DFT results

Task: estimate the r2SCAN result for Sn<sub>2</sub>ZnSm (space group P4/nmm, No. 129).
Answer: volume 24 Å³ per atom

Q: What does PBEsol give for B<sub>2</sub>AlAs<sub>3</sub> (space group I-4m2, No. 119)?
A: The theoretical band gap is 0.5 eV.

Task: estimate the PBEsol result for vacancy-ordered double perovskite rubidium chloroplatinate.
Answer: lowest optical phonon at the zone centre (negative if imaginary) 46.55 cm⁻¹

Q: What does r2SCAN give for NiAsP (space group Cc)?
A: The net moment is 0.0 μB per atom.

Q: What does r²SCAN+rVV10 give for Mn<sub>2</sub>SeS (space group Pmmn, No. 59)?
A: The density is 5.07 g/cm³, the energy above competing phases is 6 meV/atom and the cohesive energy is 4.19 eV/atom.

Task: estimate the r2SCAN result for CaNiO3 (space group R-3).
Answer: volume 11 Å³ per atom

Task: estimate the r2SCAN result for V2CP MAX phase (space group P63/mmc).
Answer: shear modulus 163.8 GPa and Young's modulus 400 GPa

Q: What does PBEsol+DMFT at 600 K with U = 5.4 eV and a fixed double counting give for Zr5Mn5Si5H3 (space group Pmmn) (u: 5.4, double counting: fixed, kelvin: 600)?
A: The magnetic ions' share of the states at the poorer edge of the gap by DMFT, taken as 0 if there is no gap or a wide band sets it is 0.0 %.